First-principles data

* alpha-quartz silicon(IV) oxide (space group #154), F–F defect pair (F_O–F_O): r²SCAN Eb for F_O• + F_O• ⇌ (F_O–F_O)•• (positive means attraction) -0.59 eV, Eb for F_O′ + F_O• ⇌ (F_O–F_O)× (positive means attraction) 3.00 eV, Eb for F_O′ + F_O′ ⇌ (F_O–F_O)′′ (positive means attraction) -0.82 eV
* NaLi2TaO4 (space group I-42m): r²SCAN nearest-neighbour Ta–O distance 1.86 Å, nearest-neighbour Li–O distance 1.99 Å, nearest-neighbour Na–O distance 2.35 Å
* In3Te4(0001) slab (space group #166), outermost layer Te, subsurface In: r²SCAN+rVV10 specific surface energy 0.14 J/m²
* MnRh8Y3 (space group #160): r²SCAN ⟨V_Bader⟩(Y) 14.3 Å³, ⟨V_Bader⟩(Mn) 13.8 Å³, ⟨V_Bader⟩(Rh) 18.5 Å³